{"compound": "Pb₅SSeTe₃", "space_group": "No. 160", "method": "HSE06", "D_calc [g/cm^3]": 6.028, "mean nearest-neighbor separation [Å]": 2.932, "a-axis lattice constant [Å]": 4.324, "lattice parameter c [Å]": 78.10, "⟨dNN⟩ (Pb site, 4-fold coordination) [Å]": 3.119}
{"compound": "TiMn₂Te₆ (titanium manganese telluride)", "space_group": "No. 164", "method": "PBEsol+DMFT", "computed bandgap [eV]": 0.00}
{"compound": "PbHfS₃ (lead hafnium sulfide)", "space_group": "No. 62", "measured": "density 6.84 g/cm³ (orthorhombic, X-ray density)", "method": "HSE06+D3", "computed lowest direct bandgap [eV]": 1.82, "computed band gap with SOC [eV]": 1.62, "D_calc [g/cm^3]": 7.15, "energy above the convex hull of competing phases [meV atom⁻¹]": -23}
{"compound": "C₇H₈Te", "space_group": "No. 4", "method": "rVV10", "directionally averaged hole effective mass (harmonic mean) [m_0]": 2.244}